Calculations on a Na dopant on a Cd site in orthorhombic BeCd3O4 [Pmn21] with r2SCAN, against HSE06's band edges yield an acceptor ionization energy of 0.59 eV and an ionisation energy of the defect's deepest level with respect to the closer band edge of 0.59 eV.
With r2SCAN shifted to the HSE06 gap, we obtain for Ba2La3Ti3NbO15 [P3c1] a zero-frequency electronic refractive index of 2.17, a high-frequency relative permittivity of 4.72, a refractive index at 589 nm of 2.23, a birefringence Δn at long wavelengths of 0.126, a Δn at 589 nm of 0.139 and a constringence of 28.
Calculations on tetragonal CGaMnY2 [P4/mmm] with DFT-r2SCAN yield a magnetization M of 0.00 μ_B/atom.
With PET-MAD-S 1.6 (machine-learned potential), we obtain for hexagonal CTa [P-62m] a ΔHf of -0.31 eV/atom. In the lab, CTa (Fm-3m) shows a formation enthalpy of -143.6 kJ/mol (298 K).
With r2SCAN+U, we obtain for monoclinic CuNiO2 [C2/m] a dNN(Cu–O) of 1.96 Å and a dNN(Ni–O) of 2.06 Å.
Calculations on cubic Cs2H6NaSc [Fm-3m] with DFT-r2SCAN yield a convex hull distance ΔE_hull of 21 meV/atom, an atomisation energy per atom of 2.43 eV/atom and a mass density of 3.09 g cm⁻³.
With r2SCAN+rVV10, we obtain for Ni3C(10-14) on an AlGaAs2(112) [zincblende (110)] substrate a smallest cross-interface atomic separation of 2.26 Å and an interface dipole (ID) of -0.274 eV.
With r2SCAN+rVV10, we obtain for monoclinic BrCdIO2Sn2 [Cm] a valence-band hole effective mass at an angle of 4° to a of 0.36 m0, a b-axis hole mass mh,b of 2.2 m0 and a mh at 4° to the (001) plane normal of 4.3 m0.
With DFT-r2SCAN, we obtain for triclinic HO10P3PrRb [P-1] (remark: 4f levels left out) a convex hull distance ΔE_hull of 0.0 meV/atom and a mass density of 3.57 g cm⁻³.
With DFT-r2SCAN, we obtain for rhombohedral Ru4SiTi3 [R-3m] a plasma energy ħω_p of 0.62 eV, a Fermi velocity vF (rms) of 2.14 ×10⁵ m/s, a ρ0 × λ of 300 ×10⁻¹⁶ Ω m², a plasma frequency along the direction where it is lowest of 0.59 eV, a Drude plasma energy (maximum over directions) of 0.63 eV and a ρ × λ (best axis) of 286 ×10⁻¹⁶ Ω m².
Calculations on orthorhombic FeRu5Ti6 [Immm] with DFT-r2SCAN yield a reflectance at 450 nm of 62 %, a reflectance at 550 nm of 60 %, a reflectance at 633 nm of 58 % and a reflectance at 650 nm of 58 %.
Calculations on K3Gd(BH4)6 [P21/c] with DFT-r2SCAN yield a convex hull distance ΔE_hull of 5 meV/atom, an atomisation energy per atom of 3.32 eV/atom and a mass density of 1.69 g cm⁻³.
Calculations on an Al dopant on a Ge site in triclinic GeSe3Tl2 [P-1] (Δμ at the growth limit of lowest defect ΔHf) with r2SCAN+rVV10 with HSE06 band edges (remark: further charges may be stable) yield a defect formation energy at the valence band maximum (q = -1) of 0.88 eV.
With DFT-r2SCAN, we obtain for migration of the Ru interstitial in zinc-blende BN (q=+2) a migration barrier for 3D diffusion of 3.70 eV.
With r2SCAN+rVV10, we obtain for monoclinic Cl8Ge3Tl2 [C2/m] a convex hull distance ΔE_hull of 90 meV/atom, an atomisation energy per atom of 3.09 eV/atom, a mass density of 4.05 g cm⁻³ and an energy of formation including the spin-orbit interaction of -0.950 eV/atom.
With DFT-r2SCAN, we obtain for triclinic Hf3O8Zr [P1] a modulus of elasticity in shear of 100 GPa and a modulus of elasticity of 258 GPa.
Calculations on AgCd2AlTe4 [I-42m] with r2SCAN+rVV10 yield a ⟨q_Bader⟩(Ag) of 0.16 e, a ⟨q_Bader⟩(Cd) of 0.60 e, a ⟨q_Bader⟩(Al) of 2.00 e and a ⟨q_Bader⟩(Te) of -0.84 e.
With r2SCAN+rVV10, we obtain for tetragonal Ag2CdGeTe4 [I-4] a ΔHf of -0.17 eV/atom.
With DFT-r2SCAN, we obtain for orthorhombic InIrSr3 [Pmmn] an elastic stiffness constant C11 of 51.1 GPa, an elastic stiffness constant C12 of 17.5 GPa, an elastic stiffness constant C13 of 24.8 GPa, an elastic stiffness constant C22 of 33.0 GPa, an elastic stiffness constant C23 of 5.3 GPa and an elastic stiffness constant C33 of 40.5 GPa.
Calculations on ZnCd2S2Se [P1] with DFT-r2SCAN yield a minimum optical phonon frequency ω_min at the Γ point (imaginary modes negative) of 24.56 cm⁻¹.
With DFT-r2SCAN, we obtain for orthorhombic CdCs2S2 [Ibam] (+1.6% equibiaxial strain in (010)) a cell parameter a of 7.549 Å, a unit-cell parameter b of 13.88 Å, a c lattice constant of 6.874 Å, a mass density of 4.080 g cm⁻³, a mean NN distance of 2.971 Å and a shortest Cs–X distance (X in the first shell) of 3.536 Å.
Calculations on CoCr2Se3S [Cm] (at 600 K) with DFT-r2SCAN yield a median phonon mean free path for heat conduction of 12 nm, a median phonon group velocity (heat-carrying modes) of 2.7 km s⁻¹ and a median lifetime of the phonons responsible for heat conduction of 4.1 ps.
Calculations on hexagonal Hf6NiSb2 [P-62m] with DFT-r2SCAN yield an imaginary part of the interband dielectric function at 3 eV of 14 and an imaginary part of the interband dielectric function at 5 eV of 10.
Calculations on rhombohedral Ni2O6WZn [R3] with r2SCAN+U and HSE06 yield a longitudinal e_max of 3.20 C/m2, a piezoelectric coefficient d33 maximized over crystal orientation of 27.6 pC/N, a maximum shear piezoelectric charge constant of 49.5 pC/N, an absolute hydrostatic piezoelectric constant dh of 24.2 pC/N, a highest longitudinal piezoelectric coefficient g of 119 mV m/N and a highest thickness coupling coefficient k_t² of 24.9 %.
With DFT-r2SCAN, we obtain for hexagonal BNaO4Si [P63] a K/G of 1.24, a longitudinal wave velocity of 8.12 km s⁻¹, a transverse sound velocity of 5.06 km s⁻¹, a mean sound speed of 5.57 km s⁻¹, a ΘD of 764 K and a minimum lattice thermal conductivity κ_min of 2.2 W/(m·K).
With DFT-HSE06, we obtain for C vacancy in ScAlCO [P63mc] a (+/2+) charge transition level above the VBM of 1.77 eV and a (+/2+) charge transition level below the CBM of 0.40 eV.
With PET-OMAD-S (machine-learned potential), we obtain for rhombohedral BGaN2 [R3m] an atomic volume of 8.6 Å³ per atom.
With DFT-r2SCAN, we obtain for Zr3TiZn8 [P3m1] a Zn–Zn nearest-neighbor distance of 2.51 Å, a dNN(Zr–Zn) of 2.96 Å and a dNN(Ti–Zn) of 3.00 Å.
Calculations on cubic Br3Li13N10P4 [Fm-3m] with DFT-r2SCAN yield a convex hull distance ΔE_hull of 0.0 meV/atom, an atomisation energy per atom of 3.95 eV/atom and a mass density of 2.88 g cm⁻³.
With r2SCAN+rVV10 shifted to the HSE06 gap, we obtain for monoclinic Ag2HgS2Se2Sn [C2] a theoretical absorption onset relative to the band gap of 0.02 eV, an absorption threshold for vertical transitions at α = 10 μm⁻¹ of 1.99 eV, an absorption coefficient at 589 nm from direct transitions of 12 per μm and an ideal solar conversion efficiency of a 0.5 micron thick PV cell without phonon-assisted absorption of 24.2 %.
With r2SCAN+rVV10 shifted to the HSE06 gap, we obtain for monoclinic CsSSe2SiTl [C2/m] a real part of the refractive index for E ∥ b at 589 nm of 2.33, a principal refractive index at 589 nm (20° from a) of 2.41 and a refractive index at 589 nm at 58° to the c axis of 2.53.
Calculations on F-43m VFeSb(110) on Fm-3m ZrO2(110) with r2SCAN+rVV10 with HSE06 band edges yield a hole barrier from the film into the substrate of 3.04 eV and an electron barrier from the substrate into the film of -0.515 eV.